| compound | symmetry | case | theory | remark | result |
|---|---|---|---|---|---|
| Pt2SnSb | P-6m2 | - | r2SCAN | - | shear modulus 43.6 GPa; Young's modulus 119 GPa; Poisson's ratio ν 0.36; crystal density 12.7 g/cm³; B 143 GPa; A_U 0.63 |
| PdSO4 | C2/c | interstitial Cu, in the growth that favours it most | r2SCAN with HSE06 band edges | further charges may be stable | E_f(q = +1, E_F = E_VBM) 0.22 eV; E_f(q = 0, E_F = E_VBM) 2.10 eV |